According to r²SCAN, RbEu(SO₄)₂ (No. 15) has a phonon entropy at 50 K of 31 J/(mol K), a phonon entropy at 100 K of 86 J/(mol K), a phonon entropy at 200 K of 180 J/(mol K), a phonon entropy at 298 K of 253 J/(mol K), a phonon entropy at 600 K of 415 J/(mol K) and a phonon entropy at 1000 K of 554 J/(mol K).
According to r²SCAN, SrCa₇Mg₅ (No. 44) has a convex hull distance ΔE_hull of 51 meV/atom, an energy of cohesion of 1.94 eV/atom, a N(E_F) of 0.83 per eV per atom, a Sommerfeld parameter γ from the bare DOS at E_F of 25.5 mJ/(mol K²) and a ρ_calc of 1.77 g/cc.